Calculated properties

1. Ga₂AsSb (R3m, no. 160): GGA-PBEsol cell volume V (hexagonal axes) 615.3 Å³, number of formula units Z 6